DFT (r2SCAN) run on IrSr₂H₄ in I4/mmm finished: conventional cell volume = 216.3 Å³, number of formula units Z = 2, volume per atom = 15.45 Å³
HISS run on CdNi₆V in P4/mmm finished: volume of the conventional unit cell (Z = 1) = 91.88 Å³, volume per atom = 11.49 Å³
GFN1-xTB (tight binding) run on ordered Si₀.₅Ge₀.₅ in P6̄m2 finished: unit cell volume (4 atoms) = 92.72 Å³
DFT (PBEsol) run on MnSiP₅ in P1 finished: unit-cell volume = 103.7 Å³, number of atoms in the cell = 7, volume per atom = 14.82 Å³
DFT (LDA) run on GaAgSSe in P6̄m2 finished: volume of the unit cell = 182.8 Å³, number of formula units Z = 2
r2SCAN+SOC run on Hf₂BiKO₆ in Fm3̄m finished: volume of the conventional unit cell = 554.9 Å³, number of formula units Z = 4, volume per atom = 13.87 Å³
r2SCAN+rVV10 run on NbTl₃S₄ in I4̄3m finished: conventional cell volume = 445.4 Å³, number of formula units Z = 2
PET-OMat-S (machine-learned potential) run on MgCd3S4 in R3m finished: cell volume V (hexagonal axes) = 609.1 Å³, number of formula units Z = 3
SevenNet-0 (machine-learned potential) run on BiY₂SbO₈ in Cmmm finished: volume of the unit cell = 345.1 Å³, number of atoms in the cell = 24
DFT (PBEsol) run on NiPdSi₂ in Pmn2₁ finished: unit cell volume (Z = 2) = 106.0 Å³
DFT (r2SCAN) run on AlCuSr₂ in Amm2 finished: unit cell volume (Z = 2) = 247.9 Å³
rSCAN run on nickel monoantimonide (NiSb) in F4̄3m finished: volume of the conventional unit cell (8 atoms) = 180.8 Å³
MACE-MPA-0 (machine-learned potential) run on Pt₇Mo in I4/mmm finished: unit cell volume = 249.9 Å³, number of atoms in the cell = 16
r2SCAN+rVV10 run on PuNpLi₂Br₈ in P1̄ finished: unit cell volume = 365.3 Å³, number of atoms in the cell = 12, volume per atom = 30.44 Å³
DFT (r2SCAN) run on GaAl3P3Sb in R3m finished: unit cell volume (hexagonal axes) = 539.5 Å³, number of formula units Z = 3
DFT (PBEsol) run on SrSbBr in Fdd2 finished: unit-cell volume = 802.9 Å³, number of formula units Z = 8